First-principles data

Q: What does PBE+U give for V3Cr2Ba5O14 (space group P1, No. 1) (remark: another spin order may be lower)?
A: The magnetic moment is 4.99 μB per formula unit.

Q: What does r²SCAN+rVV10 give for TlSe-type GaInTe2?
A: The magnetic moment is 0.00 μB per formula unit.

Q: What does r²SCAN+rVV10 give for HBO2 (metaboric acid) (space group Pna21, No. 33)?
A: The magnetic moment is 0.00 μB per formula unit.

Q: What does PBEsol give for Ba2FeNbO6 (barium ferroniobate) (space group P4/mmm, No. 123) (remark: other calculations of this phase find no net moment)?
A: The magnetic moment is 3.94 μB per formula unit.

Task: estimate the r2SCAN result for Ca3LaGaSb4 (space group Cc).
Answer: magnetic moment 0.00 μB per formula unit

Q: What does PBE give for InVO4 (indium orthovanadate) (space group Cmcm, No. 63)?
A: The magnetic moment is 0.00 μB per formula unit.

Task: estimate the r2SCAN result for CoLa3Ca (space group Pm-3m, No. 221).
Answer: magnetic moment 0.00 μB per formula unit

Q: What does HSE06+D3 give for Zr3Te2S4 (space group P-3m1, No. 164)?
A: The magnetic moment is 0.00 μB per formula unit.

Q: What does r²SCAN+rVV10 give for Sb4Se3S3 (space group P21/m, No. 11)?
A: The magnetic moment is 0.00 μB per formula unit.

Task: estimate the r2SCAN result for Nb10Ge6C (space group P-31m, No. 162).
Answer: magnetic moment 0.00 μB per formula unit

Q: What does LDA give for PtPdFeMn (space group Pmm2, No. 25) (remark: not the ground state)?
A: The magnetic moment is 6.75 μB per formula unit.

Task: estimate the r²SCAN+U result for KCrCO7P (space group P21, No. 4).
Answer: magnetic moment 2.00 μB per formula unit